Calculated properties

We ran RPBE on VMoSeTe3 (#164) (remark: another spin order may be lower) and found that its total spin moment is 0.95 μB/formula unit.
We ran DFT-PBE on CrMn2C (#62) and found that its net magnetic moment is 0.00 μB/formula unit.